First-principles data

Compound & Symmetry & Theory & Ratio of absorption cross-section to particle volume for a small sphere suspended in water at wavelengths of 400 to 700 nm [μm²/μm³] & Ratio of absorption cross-section to particle volume for a small sphere suspended in water at wavelengths of 700 to 1350 nm [μm²/μm³] \\
\hline
Cu1 Rb1 Se3 Y1 & P2$_1$/m & r2SCAN+rVV10 & 4.3 & 9.3 \\
Cu1 Rh2 Si1 & P4/mmm & r²SCAN & 15 & 6.0 \\